Compound	Space group	Theory	Result
Mo2Te3Se	P3m1	r2SCAN+rVV10	VB1–VB2 splitting at the VBM 0.79 eV; average in-plane hole effective mass 1.09 m_e
AlSbO4 (aluminum antimonate)	R32	r2SCAN+rVV10	VB1–VB2 splitting at the VBM 0.02 eV; minimum CB to CB+1 separation ΔE_min around the CBM 1.14 eV; minimum VB1–VB2 splitting over states near the VBM 0.00 eV